Calculated properties

Q: What does DFT-HSE06 give for Cs2AuBi (Cmcm, No. 63)?
A: The calculated band-gap energy is 1.29 eV.